[HSE06] In₂CuAsSe₂ in I4̄m2, #119: calculated electronic band gap = 0.52 eV
[AM05] ZnPdMgSr in R3m, #160: calculated electronic band gap = 0.00 eV
[r2SCAN] Cu₁₁Pd₃Ni₄Co₆ in P2/m, #10: calculated electronic band gap = 0.00 eV
[GW (G₀W₀@r²SCAN)] Bi₂O₆C₄ in C2/m, #12: calculated electronic band gap = 4.28 eV
[HSE06] IrNi₃Co₃ in P6₃/m, #176: calculated electronic band gap = 0.00 eV
[HSE06] RbAlF4 in P4/mbm: calculated electronic band gap = 9.52 eV
[r²SCAN+rVV10] Bi₂InBa₇O₂ in I4/mmm, #139: calculated electronic band gap = 0.00 eV
[r²SCAN+rVV10] ordered Ba₀.₂Sr₀.₈O in P6₃/mmc, #194: calculated electronic band gap = 3.52 eV
[GW (G₀W₀@r²SCAN)] hexagonal FeInO3 in P63/mmc: calculated electronic band gap = 2.45 eV
[r²SCAN+rVV10] Cu₂BaSiTe₄ in I222, #23: calculated electronic band gap = 0.00 eV
[r2SCAN] Fe6BP in P21/m: calculated electronic band gap = 0.00 eV
[PBEsol] Co3P4 in Immm: calculated electronic band gap = 0.00 eV
[DD-r²SCANH] BSe in R3̄m, #166 (remark: doubtful: the cell may not be fully relaxed): calculated electronic band gap = 2.80 eV
[DD-RSH-CAM] VNO₂F₆ in C2/m, #12: calculated electronic band gap = 8.42 eV
[HSE06] Ga₃Ir₄Ge in P4/mmm, #123, fixed Co₄Ga₃Ge cell: calculated electronic band gap = 0.00 eV
[HSE06] Co6Ge2Si in Amm2: calculated electronic band gap = 0.00 eV
[GW (G₀W₀@r²SCAN)] Na₃Si₃N₅ in P1̄, #2: calculated electronic band gap = 5.17 eV
[r²SCAN+rVV10] TiGaBa₂Te₅ in Cmc2₁, #36: calculated electronic band gap = 0.39 eV
[HSE06] CrBrCl₂ in C2/m, #12: calculated electronic band gap = 3.33 eV
[HSE06] HfS₀.₄₈₁Te₁.₅₁₉ in P3̄m1, #164, random solid solution: calculated electronic band gap = 0.32 eV
[HSE06] GaCsF₄ in P4/mmm, #123: calculated electronic band gap = 7.83 eV
[r2SCAN] AgCuSc in P4/mmm, #123: calculated electronic band gap = 0.00 eV
[r2SCAN] Ag4AsSe4I in I-4: calculated electronic band gap = 0.42 eV
[HSE12s] MgYAu2Cd2 in P-3m1: calculated electronic band gap = 0.00 eV
[r2SCAN] HfTeO₅ in C2/c, #15: calculated electronic band gap = 2.75 eV
[HSE06] MgBi₃₂Ca₁₅O₆₄ in C2/m, #12: calculated electronic band gap = 2.88 eV
[r2SCAN] Bi₃MgSc₅ in P6₃/mcm, #193: calculated electronic band gap = 0.00 eV
[HSE06] ferroelectric N₂H₈SO₄: calculated electronic band gap = 7.26 eV
[r²SCAN+U] VGaO₄ in P1̄, #2: calculated electronic band gap = 3.52 eV
[SOGGA11] HgCd₆Te₇ in R3m, #160: calculated electronic band gap = 1.10 eV
[GW (G₀W₀@r²SCAN)] In₃SeF₇ in P3m1, #156: calculated electronic band gap = 5.01 eV
[r2SCAN] MnPtGa in P-6m2: calculated electronic band gap = 0.00 eV